First-principles data

formula & space group & functional & result \\
\hline
La3P2Te & P-3m1 & r2SCAN+rVV10 & T$_{lum}$ (film thickness 10 nm) 55 %; spectral extent of optical hyperbolicity 0.26 eV; mean imaginary part of the interband dielectric function from 800 to 2500 nm 7.9 \\
VNbGaO$_{6}$ & P4$_{2}$nm & HSE06 & computed minimum vertical gap between the valence and conduction bands 3.04 eV \\